r2SCAN gives Sr3Mo2Al3 (Amm2) a largest atom-resolved magnetic moment of 0.03 μ_B, a saturation magnetization of 0.00 T and a modulus of the electron spin polarization P(E_F) of 0.00 %.
r2SCAN predicts that barium ruthenium oxide (Ba2RuO3) (Immm, #71) has a largest atom-resolved magnetic moment of 0.98 μ_B, a saturation magnetization of 0.00 T and an energy of the lowest non-ferromagnetic order relative to the ferromagnetic state of -24 meV per magnetic atom.
r2SCAN predicts that strontium magnesium gallium oxide (Sr7Mg16GaO24) (Fmm2, #42) (remark: the magnetic order is undecided) has a largest atom-resolved magnetic moment of 0.13 μ_B and a saturation magnetization of 0.02 T.
r2SCAN gives lithium niobium oxide (Li5Nb2O8) (P1, #1) (remark: the magnetic order is undecided) a largest atom-resolved magnetic moment of 0.45 μ_B, a saturation magnetization of 0.07 T and an energy of the lowest non-ferromagnetic order relative to the ferromagnetic state of 0.0 meV per magnetic atom.
r2SCAN predicts that calcium zinc tin nitride (CaZnSnN2) (R-3m, #166) (remark: the magnetic order is undecided) has a largest atom-resolved magnetic moment of 0.21 μ_B, a saturation magnetization of 0.00 T, a modulus of the electron spin polarization P(E_F) of 0.00 % and an energy of the lowest non-ferromagnetic order relative to the ferromagnetic state of 0.0 meV per magnetic atom.
r2SCAN predicts that the Fe-Pt compound Fe13Pt3 (Amm2, #38) has a largest atom-resolved magnetic moment of 3.03 μ_B, a saturation magnetization of 2.21 T, a modulus of the electron spin polarization P(E_F) of 50 % and an energy of the lowest non-ferromagnetic order relative to the ferromagnetic state of 86.8 meV per magnetic atom.
r2SCAN predicts that niobium cobalt germanide (Nb2Co3Ge) (P63/mmc, #194) has a largest atom-resolved magnetic moment of 1.88 μ_B, a saturation magnetization of 0.91 T, a modulus of the electron spin polarization P(E_F) of 17 % and an energy of the lowest non-ferromagnetic order relative to the ferromagnetic state of 44 meV per magnetic atom.
r2SCAN predicts that ruthenium vanadium antimonide (Ru2VSb) (Fm-3m, #225) has a largest atom-resolved magnetic moment of 1.89 μ_B, a saturation magnetization of 0.00 T and an energy of the lowest non-ferromagnetic order relative to the ferromagnetic state of -36 meV per magnetic atom.